Computed values

DFT-r2SCAN predicts that silver indium disulfide in No. 166 has a formation energy of -0.53 eV/atom.
DFT-r2SCAN gives PbMgC$_2$O$_6$ in No. 148 an electronic permittivity by r2SCAN of 3.27.
DFT-r2SCAN gives PbSiSe$_3$ in No. 160 (+1.6% equibiaxial strain in (0001)) a computed band gap of 0.00 eV.
r2SCAN+rVV10 predicts that skutterudite Sn3Ir2Te3 in R-3 has a density of 9.08 g/cm³, an energy above competing phases of -74 meV/atom and a cohesive energy of 4.59 eV/atom.
DFT-r2SCAN gives the Co-Pt compound Co$_3$Pt in No. 194 a volume of 12.1 Å³/atom.
r2SCAN, of the electrons alone, at long wavelengths predicts that NaTe$_2$O$_6$ in No. 1 has a refractive index of 1.875 and a birefringence of 0.442.
DFT-r2SCAN gives NaZnSn2 in C2221 a magnetic moment of 0.00 μB/atom.
DFT-r2SCAN gives LiMgSCl in Pmc21 a volume of 21.9 Å³/atom.